Simulation summary

Calculations on Ca2FeVO6 [P2_1/c] with r2SCAN+U yield a largest spin moment within a sphere of 3.95 μB and a best other order less best altermagnet of -21 meV per magnetic atom.
With r2SCAN+rVV10, we obtain for C5H8N2O2 [Pnma] an electron density of states mass of 14 m_e, an effective density of conduction states at 300 K of 1.3e+21 per cm³, a distance to the next conduction band of 0.00 eV, a hole mass of 3.4 m_e, a hole density of states mass of 5.3 m_e and an effective density of valence states at 300 K of 3.1e+20 per cm³.
Calculations on AuAlTe2 [R-3m] with DFT-PBEsol yield an elastic constant C33 of 214.7 GPa, an elastic constant C44 of 2.89 GPa and a Poisson's ratio (Hill average) of 0.391.
With r2SCAN with HSE06 band edges, we obtain for a Ho-on-Sr substitution (Ho_Sr) in strontianite (SrCO3) [Pnma] (defect formation energy minimized over growth conditions) a formation energy with Fermi level in mid gap of 0.62 eV.
With DFT-HSE06, we obtain for a Zr-on-La substitution (Zr_La) in non-crystalline O60La40 (site-to-site average) (remark: this method failed its lab check; a learned potential made the glass; only 1 of 5 sites gave a value) an effective correlation energy U (charge 0) of -0.27 eV.
With DFT-r2SCAN, we obtain for RbNaAl2Si2 [Pmma] a net moment of 0.00 μB per atom.
With r2SCAN+rVV10, we obtain for non-crystalline (In2O3)0.365(Ga2O3)0.222(ZnO)0.317(ZrO2)0.095 (remark: a learned potential made the glass) a mean Born charge (Ga) of 2.92 e, a mean Born charge (In) of 3.26 e, a mean Born charge (O) of -2.13 e, a mean Born charge (Zn) of 2.16 e and a mean Born charge (Zr) of 4.96 e.
Calculations on Sc6HfS8 [Fm-3m] with DFT-r2SCAN yield a field gradient Vzz (Sc) of -0.56 ×10²¹ V/m², a field gradient's asymmetry (Sc) of 0.07, a quadrupole coupling size (Sc) of 3.00 MHz, a highest NQR line (Sc) of 0.643 MHz and a field gradient Vzz (Hf) of 0.00 ×10²¹ V/m².
Calculations on MgCdZnSe3 [Imm2] with RS-DDH yield a calculated band gap of 2.51 eV.
With r2SCAN+rVV10, we obtain for IrBr3 [C2/m] (at 600 K) a lattice thermal conductivity within one 100 nm grain (a) of 3.1 W/(m K), a lattice thermal conductivity within one 100 nm grain (b) of 3.1 W/(m K) and a lattice thermal conductivity within one 100 nm grain (c) of 0.65 W/(m K).
Calculations on the O 1s core level of Sr2Ge3O8 [C2/m] (reference: IrO2, in space group 136) with DFT-r2SCAN yield a binding energy from the valence band top of 528.38 eV, a binding energy shift of -1.62 eV, an initial state part of the shift of -3.51 eV and a screening part of the shift of 1.89 eV.
Calculations on a random mixed crystal of Sb2S1.875Se1.125 [Pnma] with r2SCAN+rVV10 yield a mixing energy of 5.1 meV/atom, an interaction parameter of 0.036 eV per shared site, a density of 5.02 g/cm³ and a volume above Vegard's law of 0.6 %.
With r2SCAN+rVV10, we obtain for Rb2CdI2Cl2 [I4/mmm] a hole mass (in the ab plane) of 3.2 m_e and a hole mass (along c) of 2.9 m_e.
Calculations on MgZr3Zn4(114) surface [I4/mmm] with DFT-r2SCAN yield a surface energy of 1.63 J/m².
Calculations on VMo2CrO6 [R3] (under an applied pressure of 4 GPa) with DFT-r2SCAN yield a calculated band gap of 0.00 eV.
Calculations on ZrPt5 [Cmmm] with DFT-r2SCAN yield a plasma frequency of 4.56 eV, a rms Fermi velocity of 4.45 ×10⁵ m/s, a resistivity times mean free path of 11.5 ×10⁻¹⁶ Ω m², a lowest plasma frequency of 3.89 eV, a highest plasma frequency of 4.93 eV and a resistivity times mean free path along best axis of 9.93 ×10⁻¹⁶ Ω m².